FeF2 in I-42d, start: HSE06 by spin-polarised G0W0 from HSE06 (with PBE+U's spin-orbit coupling added) -> band gap by G0W0 from HSE06 with spin-orbit coupling 5.04 eV, splitting of the conduction edge between the spins by G0W0 from HSE06 with spin-orbit coupling 0.00 eV, margin from the conduction edge up to the lowest empty d level by G0W0 from HSE06 with spin-orbit coupling 1.74 eV
KMn<sub>2</sub>O(BO<sub>3</sub>) in No. 5, start: HSE06 by spin-polarised G0W0 from HSE06 (with PBEsol+U's spin-orbit coupling added) -> band gap by G0W0 from HSE06 with spin-orbit coupling 4.70 eV, splitting of the conduction edge between the spins by G0W0 from HSE06 with spin-orbit coupling 0.00 eV, margin from the conduction edge up to the lowest empty d level by G0W0 from HSE06 with spin-orbit coupling 3.04 eV
iron(III) phosphate in No. 82, start: HSE06 by spin-polarised G0W0 from HSE06 (with PBEsol+U's spin-orbit coupling added) -> band gap by G0W0 from HSE06 with spin-orbit coupling 6.53 eV, splitting of the conduction edge between the spins by G0W0 from HSE06 with spin-orbit coupling 0.00 eV, margin from the conduction edge up to the lowest empty d level by G0W0 from HSE06 with spin-orbit coupling 0.00 eV